Calculated properties

1. La₂LuNSn (space group P4/mmm, no. 123): AM05 conventional cell volume 119.9 Å³, number of atoms in the cell 5, volume per atom 23.98 Å³
2. AlScYZn (space group F4̄3m, no. 216): rSCAN volume of the unit cell 335.9 Å³, number of atoms in the cell 16
3. CaLuO₆V₂ (space group P2₁, no. 4): r2SCAN+U unit cell volume 217.2 Å³, number of atoms in the cell 20
4. NiW (space group I4₁/amd, no. 141): DFT (r2SCAN) cell volume 106.6 Å³, number of formula units Z 4